[r2SCAN] Sc2Mn (space group I4/mmm, no. 139): volume = 21 Å³ per atom
[r2SCAN] Co2CrSi (space group Fm-3m, no. 225): volume = 11 Å³ per atom
[r²SCAN+rVV10] CaSnS2 (space group P21/m, no. 11): electron mass within layers = 0.17 m_e, electron density of states mass = 0.25 m_e, effective density of conduction states at 300 K = 3e+18 per cm³, distance to the next conduction band = 0.70 eV, hole mass = 0.17 m_e, hole mass within layers = 0.12 m_e
[HSE06] K3MoH8 (space group I-42m): sizes of the largest moments within atomic spheres (Mo) = 0.39 μB
[HSE06] RbHgUCl6 (space group P-31c): computed band gap = 1.5 eV
[r²SCAN+SOC] magnesium dititanate (space group C2/c, no. 15), electrons in the conduction band: Seebeck coefficient at 600 K (doping 1e+18 per cm³) = -790 μV/K, Seebeck coefficient at 600 K (doping 1e+19 per cm³) = -592 μV/K, Seebeck coefficient at 600 K (doping 1e+20 per cm³) = -394 μV/K, Seebeck coefficient at 600 K (doping 1e+21 per cm³) = -202 μV/K
[r2SCAN] V5CrMn6 (space group Immm, no. 71): elastic constant (C44) = 87.6 GPa, elastic constant (C55) = 75.9 GPa, elastic constant (C66) = 89.3 GPa
[HSE06] Nb3Si2(100) slab (space group P4/mbm, no. 127), 16.8 Å thick film: computed band gap = 0.0 eV